When CaZnOSe (P63mc) is calculated with r2SCAN with independent particles and HSE06's gap, where absorption reaches 1 per μm, the optical absorption edge taken at α = 1 μm⁻¹ is 3.28 eV.

We ran r2SCAN with independent particles and HSE06's gap, where absorption reaches 1 per μm on CaMgGe (P4/nmm, tetragonal) (gap: HSE06, wavelength: 1064, thickness: 500) (remark: by direct transitions alone, 0.17 eV above the indirect gap) and found that its optical absorption edge taken at α = 1 μm⁻¹ is 0.66 eV.

We ran r2SCAN with independent particles and HSE06's gap, where absorption reaches 1 per μm on lithium orthothiosilicate (Pnma, orthorhombic) (remark: 0.53 eV above the gap) and found that its optical absorption edge taken at α = 1 μm⁻¹ is 4.92 eV.

We ran r2SCAN+rVV10 with independent particles and HSE06's gap, where absorption reaches 1 per μm on SeBr2Cl2 (I-42m) (remark: by direct transitions alone, 0.17 eV above the indirect gap) and found that its optical absorption edge taken at α = 1 μm⁻¹ is 3.40 eV.

When B4N4Te3 (P2) is calculated with r2SCAN with independent particles and r2SCAN's gap, where absorption reaches 1 per μm (remark: by direct transitions alone, 0.21 eV above the indirect gap), the optical absorption edge taken at α = 1 μm⁻¹ is 1.59 eV.

We ran an independent-particle absorption spectrum (r2SCAN, shifted to HSE06's gap) on zircon-type scandium arsenate (I4₁/amd, tetragonal) and found that its optical absorption edge taken at α = 1 μm⁻¹ is 6.43 eV, its electronic contribution to the relative permittivity at the independent-particle level is 3.57, its polarization-dependent absorption edge shift is 0.05 eV, its abs. coeff. (589 nm) is 0.00 per μm, its optical birefringence at 589 nm is 0.123 and its calculated absorption onset relative to the band gap is 0.42 eV.

When LiMoSbO₆ (Pbcn, orthorhombic) is calculated with r2SCAN with independent particles and HSE06's gap, where absorption reaches 1 per μm (remark: by direct transitions alone, 0.23 eV above the indirect gap), the optical absorption edge taken at α = 1 μm⁻¹ is 3.18 eV.

When Ag₂TiOF₄ (Pnma, orthorhombic) is calculated with r2SCAN+rVV10 with independent particles and HSE06's gap, where absorption reaches 1 per μm, the optical absorption edge taken at α = 1 μm⁻¹ is 3.95 eV.

We ran an independent-particle absorption spectrum (r2SCAN, shifted to HSE06's gap) on thorium titanate (C2/m, monoclinic) (remark: by direct transitions alone, 0.28 eV above the indirect gap) and found that its optical absorption edge taken at α = 1 μm⁻¹ is 4.96 eV.

When calcium azide (Fddd, orthorhombic) is calculated with r2SCAN+rVV10 with independent particles and HSE06's gap, where absorption reaches 1 per μm (remark: 0.50 eV above the gap), the optical absorption edge taken at α = 1 μm⁻¹ is 5.31 eV.

When Sn₂Ge₅Te₂I₁₀ (P-3m1, trigonal) (gap: HSE06, wavelength: 589, thickness: 500) is calculated with r2SCAN+rVV10 with independent particles and HSE06's gap, where absorption reaches 1 per μm (remark: by direct transitions alone, 0.23 eV above the indirect gap), the optical absorption edge taken at α = 1 μm⁻¹ is 0.93 eV.

We ran r2SCAN+rVV10 with independent particles and HSE06's gap, where absorption reaches 1 per μm on Bi3O2SCl3 (P4mm) (gap: HSE06, wavelength: 589, thickness: 500) and found that its optical absorption edge taken at α = 1 μm⁻¹ is 1.52 eV.